r²SCAN predicts that trigonal Ge6NNb10 (space group P-31m, no. 162) has an elastic modulus c11 of 347 GPa, an elastic modulus c12 of 150 GPa, an elastic modulus c13 of 115 GPa, an elastic modulus c33 of 331 GPa, an elastic modulus c44 of 100 GPa and an elastic modulus c15 of 9.9 GPa.
r²SCAN gives tetragonal InPd2SbTi2 (space group I-42d, no. 122) a ΔH_f of -0.60 eV/atom.
HSE06 predicts that Mo2Al (space group I4/mmm) (remark: doubtful: it includes the strain energy of another functional's geometry) has a ΔH_f of -0.17 eV/atom.
r²SCAN predicts that orthorhombic Ba5F2N4Zr (space group Amm2, no. 38) has a K_0 of 59 GPa.
r2SCAN+rVV10 gives monoclinic MgNp3Rb3S8 (space group C2/m, no. 12) an average volume per atom of 28.6 A^3/atom.
r²SCAN predicts that cubic BRh3Zr(1 1 0) (space group Pm-3m, no. 221) (outermost layer half a layer of Rh, subsurface ZrRhB) has a vertical relaxation of surface rhodium (negative towards the centre of the slab) of -0.20 Å.
HSE06 with spin–orbit coupling gives free holes in rhombohedral gallium monotelluride (GaTe) (space group R3m, no. 160) a Seebeck coefficient (1e+18 cm⁻³ doping, 600 K) of 448 μV K⁻¹, a Seebeck coefficient (1e+19 cm⁻³ doping, 600 K) of 256 μV K⁻¹ and a Seebeck coefficient (1e+20 cm⁻³ doping, 600 K) of 101 μV K⁻¹.
vdW-DF-cx gives orthorhombic STi2Zr (space group Cmcm, no. 63) an average volume per atom of 16.1 A^3/atom.